Computed values

r²SCAN run on Fe8Ir in I4/mmm, #139, (101) slab finished: surface energy per unit area = 2.58 J/m2
r2SCAN+rVV10 run on Al4CaCu in Cmcm, #63, (112) slab finished: surface energy per unit area = 1.19 J/m2
PET-OMat-S (machine-learned potential) run on LaRhSi2 in P21/m, #11, (010) slab, d_slab = 8.2 Å finished: surface energy per unit area = 1.11 J/m2
PBEsol run on AlGa3N4 in R3m, #160, (11-20) slab, d_slab = 6.3 Å finished: surface energy per unit area = 2.03 J/m2
r²SCAN run on Ba2Sr2CaTi5O15 in Pm, (101) surface (remark: may be polar) finished: surface energy per unit area = 1.30 J/m2
r²SCAN run on Al4W11 in P-1, #2, (011) slab finished: surface energy per unit area = 3.02 J/m2
r2SCAN+rVV10 run on CsEuBr3 (cesium europium bromide) in Pnma, #62, (100) slab, outermost layer 2 Br, subsurface Cs finished: surface energy per unit area = 0.32 J/m2
r2SCAN+rVV10 run on BeCd3Se4 in P-43m, #215, (331) slab finished: surface energy per unit area = 0.63 J/m2
r²SCAN run on PdSbZr in Pnma, #62, (001) slab, d_slab = 4.0 Å finished: surface energy per unit area = 1.48 J/m2
r2SCAN+rVV10 run on AlCl3 in C2/m, (110) surface finished: surface energy per unit area = 0.27 J/m2
r²SCAN run on BiCaFeLaO6 in Pc, #7, (010) slab, outermost layer O, subsurface O and CaO finished: surface energy per unit area = 0.54 J/m2
EAM (force field) run on Co3Cu2Ni in P-6m2, #187, (11-20) slab, d_slab = 3.7 Å finished: surface energy per unit area = 2.07 J/m2
PBEsol run on LiBC (lithium borocarbide) in P63/mmc, #194, (11-20) slab, d_slab = 6.9 Å finished: surface energy per unit area = 2.98 J/m2
r²SCAN run on Cs2Au3 in Immm, (013) surface finished: surface energy per unit area = 0.34 J/m2
r²SCAN run on Ba2O9SrTi3 in Cmm2, #35, (110) slab, outermost layer a half layer of SrO, subsurface TiO2 finished: surface energy per unit area = 1.17 J/m2
r²SCAN run on FeGe4Sm2 in Amm2, #38, (115) slab finished: surface energy per unit area = 1.12 J/m2
HSE06 run on LaP2Rh2 in P4/nmm, #129, (100) slab, d_slab = 12.5 Å (remark: doubtful: it includes the strain energy of another functional's geometry) finished: surface energy per unit area = 1.02 J/m2
r²SCAN run on B4LaMn in Cmmm, #65, (010) slab finished: surface energy per unit area = 2.07 J/m2
r²SCAN run on HfO6Ta3 in R-3, #148, (21-31) slab finished: surface energy per unit area = 1.38 J/m2
r2SCAN+rVV10 run on MoW5 in Cmmm, #65, (100) slab finished: surface energy per unit area = 3.84 J/m2
r²SCAN run on Ca3Gd4NaNbO28Ta4Ti3 in P1, #1, (011) slab (remark: may be polar) finished: surface energy per unit area = 1.89 J/m2
r2SCAN+U run on CsF6Fe3O6Se2 in P-3m1, #164, (11-22) slab, outermost layer O, subsurface a half layer of F, O, a half layer of Se, Fe, a half layer of F, F, O, O, CsFe and O finished: surface energy per unit area = 0.64 J/m2
r²SCAN run on SrAl2S4 in Fddd, (001) surface finished: surface energy per unit area = 0.52 J/m2
r²SCAN run on La2O6RhSr in P21/c, #14, (10-1) slab, outermost layer O, subsurface O, O and La finished: surface energy per unit area = 1.01 J/m2
r²SCAN run on AlCoF6 in Fm-3m, #225, (311) slab (remark: may be polar) finished: surface energy per unit area = 0.73 J/m2
r2SCAN+rVV10 run on Ni5Sb in I4/mmm, #139, (001) slab, non-spin-polarized finished: surface energy per unit area = 1.85 J/m2
r²SCAN run on ecandrewsite (zinc metatitanate), (10-17) slab finished: surface energy per unit area = 0.84 J/m2
r²SCAN run on Si10Ta2W3 in C2/m, #12, (114) slab finished: surface energy per unit area = 2.38 J/m2
r²SCAN run on Ti12Sn3O30(NO2) in C2, (11-1) surface (remark: may be polar) finished: surface energy per unit area = 1.10 J/m2
r2SCAN+rVV10 run on CsEuAsS3 in P21/c, (100) surface finished: surface energy per unit area = 0.29 J/m2
r²SCAN run on Al16Cu16S15Se16Te in C2, #5, (100) slab finished: surface energy per unit area = 0.66 J/m2
r²SCAN run on La2Ni2Se in P63/mmc, (10-13) surface finished: surface energy per unit area = 0.94 J/m2